DFT results

## cubic B2 N4 Sr3 (Pm-3m, cubic), point defect Na_Sr
r²SCAN, against HSE06's band edges results
dopant acceptor level above the VBM: 0.36 eV
ionization energy of the deepest defect level, measured from the nearer band edge: 0.36 eV